r²SCAN+rVV10 predicts that C2H5AgN2O5 (P21/c) has an effective mass of holes at 3° to the a-axis of 1.2 m_e and a valence-band hole effective mass at an angle of 3° to the reciprocal axis c* of 8.6 m_e.
DFT (r2SCAN) gives monoclinic Rb2Zn3O4 (C2/c) a hole effective mass at 8° from the normal to the bc plane of 1.7 m_e, a m*h,b of 2.3 m_e and a hole effective mass at 8 degrees from the crystallographic c direction of 3.1 m_e.
DFT (r2SCAN) predicts that Ba3AgSbO6 (R-3c) has an in-plane (ab) hole effective mass of 5.5 m_e and a hole mass parallel to the c-axis of 1.6 m_e.
r²SCAN+rVV10 predicts that (H3O)AsF6 (P-1) has an effective mass of holes at 19° to the a-axis of 6.8 m_e, an effective mass of holes in the [1−1−1] direction of 18 m_e and a mh* at 13° from [01−1] of 47 m_e.
DFT (r2SCAN) gives monoclinic K5LiGe2O7 (P21/c) a hole mass parallel to the c-axis of 12 m_e, a m*h,b of 27 m_e and a hole effective mass along a* of 38 m_e.
DFT (r2SCAN) predicts that orthorhombic Bi4Ti3O12 (Aea2) has a m*h,b of 1.2 m_e and a hole mass parallel to the c-axis of 1.3 m_e.
DFT (r2SCAN) gives rhombohedral NaMgAl(SO4)3 (R3c) an in-plane (ab) hole effective mass of 1.9 m_e and a hole mass parallel to the c-axis of 7.5 m_e.
DFT (r2SCAN) predicts that LiSmP4O12 (C2/c) has a hole effective mass at 4° from the normal to the bc plane of 25 m_e, a hole effective mass at 4 degrees from the crystallographic c direction of 27 m_e and a m*h,b of 48 m_e.
r²SCAN+rVV10 gives NdDyH2I4 (P-6m2) an in-plane (ab) hole effective mass of 1.5 m_e and a hole mass parallel to the c-axis of 1.8 m_e.
r²SCAN+rVV10 predicts that hexagonal Rb3K3Te2S4 (P-62m) has an in-plane (ab) hole effective mass of 7.8 m_e and a hole mass parallel to the c-axis of 0.62 m_e.
r²SCAN+rVV10 predicts that monoclinic K3Sc2NpTe6 (C2/m) has a m*h,b of 0.71 m_e, an effective mass of holes at 2° to the a-axis of 0.79 m_e and a valence-band hole effective mass at an angle of 2° to the reciprocal axis c* of 6.7 m_e.
DFT (r2SCAN) gives Li2AgSnF8 (Cmmm) a hole effective mass along the a axis of 1.8 m_e.
r²SCAN+rVV10 predicts that monoclinic HfTeS4 (P2/m) has a hole effective mass at 5° from the normal to the bc plane of 0.13 m_e, a m*h,b of 0.95 m_e and a hole effective mass at 5 degrees from the crystallographic c direction of 1.5 m_e.
DFT (r2SCAN) gives YTaON2 (P1) a hole effective mass at 3° from the normal to the bc plane of 2.2 m_e, a mh* at 7° from [01−1] of 5.6 m_e and a mh* at 8° from [011] of 17 m_e.
r²SCAN+rVV10 gives monoclinic Y2In3PuTe6 (C2/m) a hole effective mass at 5 degrees from the crystallographic c direction of 0.58 m_e, a hole effective mass at 5° from the normal to the bc plane of 1.0 m_e and a m*h,b of 1.2 m_e.
r²SCAN+rVV10 gives tetragonal Cs2ThI2Br4 (I4/mmm) an in-plane (ab) hole effective mass of 2.2 m_e and a hole mass parallel to the c-axis of 0.89 m_e.
r²SCAN+rVV10 gives rhombohedral Bi2Sn3Se6 (R-3m) an in-plane (ab) hole effective mass of 0.35 m_e and a hole mass parallel to the c-axis of 0.34 m_e.
r²SCAN+rVV10 gives triclinic (HBr)2(Se2Br2) (P1) an effective mass of holes in the [1−10] direction of 0.43 m_e, a hole effective mass at 29° from the normal to the bc plane of 1.8 m_e and a valence-band hole effective mass at an angle of 3° to the reciprocal axis c* of 12 m_e.
r²SCAN+rVV10 gives orthorhombic BaGeSe3 (Cmce) a hole effective mass along the a axis of 0.25 m_e, a m*h,b of 1.6 m_e and a hole mass parallel to the c-axis of 5.1 m_e.
r²SCAN+rVV10 gives monoclinic ordered RbBr0.2Cl0.8 (C2/m) a m*h,b of 1.8 m_e and a hole effective mass along the a axis of 44 m_e.
DFT (r2SCAN) gives monoclinic Tl2CuAsO4 (P21/c) a hole mass parallel to the c-axis of 3.1 m_e and a m*h,b of 12 m_e.
DFT (r2SCAN) gives trigonal Cs3LaNb2O8 (P-3m1) an in-plane (ab) hole effective mass of 7.2 m_e and a hole mass parallel to the c-axis of 4.0 m_e.
r²SCAN+rVV10 gives orthorhombic RbCuNpSe3 (Cmcm) a hole effective mass along the a axis of 1.8 m_e, a hole mass parallel to the c-axis of 2.2 m_e and a m*h,b of 39 m_e.
DFT (r2SCAN) gives Na2Zn(OH)4 (P21/c) an effective mass of holes at 19° to the a-axis of 6.4 m_e, a m*h,b of 17 m_e and a valence-band hole effective mass at an angle of 19° to the reciprocal axis c* of 19 m_e.